Ba8Bi3AsBr4 [R-3m]
functional: r2SCAN+rVV10
principal EFG component Vzz at the Bi site: 12.8 ×10²¹ V/m²
Bi quadrupolar asymmetry parameter ηQ: 0.23
Bi quadrupolar coupling constant CQ (absolute value): 131 MHz
highest pure quadrupole resonance frequency of bismuth: 21.7 MHz
principal EFG component Vzz at the As site: 3.78 ×10²¹ V/m²
As quadrupolar asymmetry parameter ηQ: 0.00

LaIrGe3 [I4mm], conduction electrons
functional: HSE06 + SOC
absolute Seebeck coefficient S(T = 300 K) at doping level N = 1e+18 cm⁻³: 1 μV/K
absolute Seebeck coefficient S(T = 300 K) at doping level N = 1e+19 cm⁻³: 1 μV/K
absolute Seebeck coefficient S(T = 300 K) at doping level N = 1e+20 cm⁻³: 1 μV/K
absolute Seebeck coefficient S(T = 300 K) at doping level N = 1e+21 cm⁻³: 1 μV/K